Calculated properties

Calculations on P on Al's site in In3AlP4 (P-43m) (in the growth that favours it most) with r2SCAN with HSE06 band edges yield a formation energy (EF = Eg/2) of 1.78 eV. Calculations on a Sr interstitial (Sr_i) in Sr2GeO4 (Pna2_1) (in the growth that favours it most) with r2SCAN with HSE06 band edges (remark: further charges may be stable) yield a formation energy (EF = Eg/2) of 2.16 eV. With r2SCAN with HSE06 band edges, we obtain for a H interstitial (H_i) in scheelite-type YVO4 (in the growth that favours it most) a formation energy (EF = Eg/2) of 0.44 eV. Calculations on interstitial H in RbIn5S8 (C2/m) (in the growth that favours it most) with r2SCAN with HSE06 band edges (remark: further charges may be stable) yield a formation energy (EF = Eg/2) of 0.66 eV.